Simulation summary

Co2VSe4 (C2/m); r²SCAN; elastic constant C46: -1.5 GPa